Simulation summary

Ti₃Ru (space group Fm-3m, cubic) by SCAN -> formation energy -0.4 eV per atom
CsPu₃O₉ (space group P-1, triclinic) by r²SCAN+U -> energy above hull 91 meV/atom, density 7.49 g/cm³